Mg2PN3(100) (Cmc21) with a NiF2(101) (P42/mnm) overlayer was studied in r2SCAN+rVV10, where its separation work equals 2.33 J/m², its minimum interfacial distance equals 1.91 Å and its interface dipole equals 2.58 eV.
Within r²SCAN, Y2CoRh (Amm2, No. 38) is found to have a principal EFG component V_zz at the Co site of -1.50 ×10²¹ V/m², a (V_xx − V_yy)/V_zz at the Co site of 0.67, a Co quadrupolar coupling constant C_Q (absolute value) of 15.3 MHz, a maximum cobalt nuclear quadrupole resonance (NQR) frequency of 3.12 MHz, a principal EFG component V_zz at the Rh site of -5.46 ×10²¹ V/m² and a (V_xx − V_yy)/V_zz at the Rh site of 0.88.
Zn5Al2S8 (I-4m2, No. 119) was studied in r²SCAN, where its energy above the convex hull equals 28 meV atom⁻¹, its E_coh equals 3.60 eV atom⁻¹ and its density equals 3.52 g/cc.
Within r2SCAN+rVV10, GeMoO5 (C2/m, No. 12) is found to have a density of 5.18 g/cc, an energy above the lowest-energy combination of other phases of 117 meV atom⁻¹ and an E_coh of 5.37 eV atom⁻¹.
Within r2SCAN with HSE06 band edges, P on S's site in wurtzite ZnS (P63mc) is found to have a (+2/+1) thermodynamic transition level above the valence band edge of 0.11 eV, a (+2/+1) thermodynamic transition level below the conduction band edge of 3.33 eV, a (+1/0) thermodynamic transition level above the valence band edge of 0.25 eV, a (+1/0) thermodynamic transition level below the conduction band edge of 3.18 eV, a (0/−1) thermodynamic transition level above the valence band edge of 0.95 eV and a (0/−1) thermodynamic transition level below the conduction band edge of 2.48 eV. Experimentally, ZnS (phase not stated) has a defect level above the valence band of 0.55 eV (for P, acceptor).
Within GGA-PBEsol, K2Ru4As3P (Amm2) (remark: without LO-TO splitting) is found to have a highest phonon wavenumber at q = 0 (without LO–TO splitting) of 388 1/cm.
MnAu5Al2 (Pbam) was studied in r²SCAN, where its 3d orbital population per Mn atom (occupied states) equals 5.5, its centre of gravity of the occupied Mn 3d states with respect to the Fermi energy equals -3.45 eV, its 5d orbital population per Au atom (occupied states) equals 9.7, its centre of gravity of the occupied Au 5d states with respect to the Fermi energy equals -5.27 eV, its 3p orbital population per Al atom (occupied states) equals 2.5 and its centre of gravity of the occupied Al 3p states with respect to the Fermi energy equals -4.50 eV.
Y3Ir3Zn (Cmcm, No. 63) was studied in r²SCAN, where its stiffness matrix element C44 equals 50.5 GPa, its stiffness matrix element C55 equals 27.2 GPa and its stiffness matrix element C66 equals 47.0 GPa.
a PtF4(010) (Fdd2)/Ga2O3(100) (C2/m) junction was studied in r2SCAN+rVV10 with HSE06 band edges, where its valence band step from Ga2O3 to PtF4 equals -1.32 eV and its conduction band step from Ga2O3 to PtF4 equals -2.18 eV.
BaCo4Pt2 (P-3) was studied in r²SCAN, where its formation enthalpy equals -0.28 eV atom⁻¹.
Cs2Sn2Se3 (P-1) was studied in r2SCAN+rVV10, where its principal EFG component V_zz at the Cs site equals 6.00 ×10²¹ V/m², its (V_xx − V_yy)/V_zz at the Cs site equals 0.49, its Cs quadrupolar coupling constant C_Q (absolute value) equals 0.497 MHz, its maximum cesium nuclear quadrupole resonance (NQR) frequency equals 0.104 MHz, its principal EFG component V_zz at the Sn site equals -13.8 ×10²¹ V/m² and its (V_xx − V_yy)/V_zz at the Sn site equals 0.14.
Ca2Ni3RhSi4 (P-4m2, No. 115) was studied in r²SCAN, where its imaginary part of the dielectric constant due to interband transitions at 0.5 eV equals 63, its imaginary part of the dielectric constant due to interband transitions at 0.75 eV equals 56, its imaginary part of the dielectric constant due to interband transitions at 1 eV equals 47, its imaginary part of the dielectric constant due to interband transitions at 1.25 eV equals 28, its imaginary part of the dielectric constant due to interband transitions at 1.5 eV equals 19 and its imaginary part of the dielectric constant due to interband transitions at 2 eV equals 15.
GdAuSnTe3 (Cmcm, No. 63) was studied in r2SCAN+rVV10, where its average Bader volume of Gd equals 18.2 Å^3, its average Bader volume of Au equals 24.9 Å^3, its average Bader volume of Sn equals 25.4 Å^3 and its average Bader volume of Te equals 35.1 Å^3.
Within r²SCAN, YSc2Pd4Zn (R-3m, No. 166) is found to have a shear modulus μ of 22.9 GPa, an E of 63.5 GPa, a Poisson ratio (ν) of 0.39, a density of 7.73 g/cc, a bulk modulus of 89.7 GPa and an A^U of 0.81.
Within GGA-PBEsol, Pt4AlGe3 (Pm, No. 6) (remark: doubtful: the cell and its end members may not have kept one structure) is found to have an excess enthalpy over a mechanical mixture of Pnma PtGe and Pnma PtAl of -23.57 meV atom⁻¹.
Ca2Pd2Zn (Immm, No. 71) was studied in r²SCAN, where its computed band gap E_g equals 0.00 eV.
Fe5Al2 (R-3m, No. 166) was studied in r²SCAN, where its absorption cross section per unit volume of a small sphere in water from 400 to 700 nm equals 18 μm²/μm³ and its absorption cross section per unit volume of a small sphere in water from 700 to 1350 nm equals 6.4 μm²/μm³.
Ba4Bi3NiO12 (Im-3m, No. 229) was studied in r2SCAN+U, where its largest magnetic moment from the spin density integrated over an atomic sphere equals 1.69 μB.
Na3Mn2BiO6 (C2, No. 5) (biaxially strained by +2.25% in the (001) plane) was studied in r²SCAN (remark: doubtful), where its directionally averaged hole effective mass (harmonic mean) equals 1.971 m0 and its strain-induced change in total energy equals 9.200 meV atom⁻¹.
Pd4CuInP (P4/mmm, No. 123) was studied in r²SCAN, where its density of electronic states at ε_F equals 0.29 per eV per atom.
Within r2SCAN+rVV10, WSe2(0001) (P63/mmc) with a CoCr2O4(111) (Fd-3m) overlayer is found to have a separation work of 0.313 J/m², a minimum interfacial distance of 2.65 Å and an interface dipole of 0.498 eV.
Within r2SCAN+rVV10, Cu2ZnSI2 (Cmc21) is found to have an energy above the convex hull of 45 meV atom⁻¹, an E_coh of 3.06 eV atom⁻¹, a density of 5.48 g/cc and a formation enthalpy with spin-orbit coupling of -0.398 eV atom⁻¹.
Within r²SCAN, Hf6Rh7Ga16 (Fm-3m, No. 225) is found to have a density of electronic states at ε_F of 0.47 per eV per atom.
Mobile holes (h⁺) in BaGa2Se4 (Cccm, No. 66) was studied in r2SCAN + SOC, where its thermopower at 300 K for a doping level of 1e+18 cm⁻³ equals 500 uV/K, its thermopower at 300 K for a doping level of 1e+19 cm⁻³ equals 309 uV/K, its thermopower at 300 K for a doping level of 1e+20 cm⁻³ equals 159 uV/K and its thermopower at 300 K for a doping level of 1e+21 cm⁻³ equals 62 uV/K.
C16H18ClNO2S (P-1, No. 2) was studied in HSE, where its computed E_g (direct) equals 4.73 eV and its computed electronic band gap E_g with SOC included equals 4.71 eV.
Zn27Se26 (F-43m, No. 216) was studied in r²SCAN, where its V/N equals 22.7 Å^3/atom.
Within r²SCAN, Pr2Ti3O8Cl2 (Pbcn, No. 60) (remark: 4f levels left out) is found to have an energy above the convex hull of 0.0 meV atom⁻¹ and a density of 4.74 g/cc.
Within AFQMC, K2AlH5 (P4/mmm, No. 123) is found to have an E_coh of 2.433 eV atom⁻¹.
Within HSE, interstitial K at the SiO2/Si(001) interface, abrupt model (1.69×10¹⁴ atoms/cm²) (remark: a lone dopant may differ; an idealized interface; this method failed its lab check) is found to have an E_seg (from bulk Si) of -4.31 eV.
a-Sn0.57Al0.35Zn0.08Ox was studied in r2SCAN+rVV10 (remark: a learned potential made the glass; this method failed its lab check; its conductivities tend to be low), where its κ_AF at 300 K equals 0.872 W/mK and its α(300 K) equals 0.346 mm²/s.
Pd4CuSn (C2/m) was studied in r²SCAN, where its principal EFG component V_zz at the Cu site equals 3.00 ×10²¹ V/m², its (V_xx − V_yy)/V_zz at the Cu site equals 0.86, its Cu quadrupolar coupling constant C_Q (absolute value) equals 16.0 MHz, its maximum copper nuclear quadrupole resonance (NQR) frequency equals 8.90 MHz, its principal EFG component V_zz at the Sn site equals 4.18 ×10²¹ V/m² and its (V_xx − V_yy)/V_zz at the Sn site equals 0.33.
Within DD-RSH-CAM, the H interstitial in Cd5TeS4 (I-4m2, No. 119) (remark: further charges may be stable) is found to have a (+1/−1) thermodynamic transition level above the valence band edge of 1.66 eV and a (+1/−1) thermodynamic transition level below the conduction band edge of 0.10 eV.